Computed values

Within PET-OMAD-S (machine-learned potential), Zr₂N₂Te (space group P6₃/mmc) is found to have a volume of the conventional unit cell of 163.3 Å³ and a number of formula units Z of 2. Within r2SCAN+rVV10, Ga₂InRu (space group P4₂/mnm) is found to have a unit cell volume (Z = 4) of 298.9 Å³ and a volume per atom of 18.68 Å³. Within MACE-MPA-0 (machine-learned potential), calcite-type VBO₃ is found to have a volume of the conventional unit cell (hexagonal axes) of 280.8 Å³ and a number of atoms in the cell of 30. CoTe (space group P63/mmc) was studied in r2SCAN, where its unit-cell volume (4 atoms) equals 68.80 Å³ and its volume per atom equals 17.20 Å³. Al₅CoTi₂ (space group C2/m) was studied in TM, where its cell volume (16 atoms) equals 236.7 Å³. layered perovskite TiSr₂O₄ was studied in rigid-ion Morse (force field), where its unit cell volume (14 atoms) equals 193.8 Å³ and its volume per atom equals 13.84 Å³. Cu3IrZn8 (space group Pm-3m) was studied in PBEsol, where its cell volume (12 atoms) equals 186.7 Å³ and its volume per atom equals 15.56 Å³. Within r2SCAN, Cu₂CaSiTe₃S (space group Pc) is found to have a conventional cell volume of 426.4 Å³, a number of formula units Z of 2 and a volume per atom of 26.65 Å³.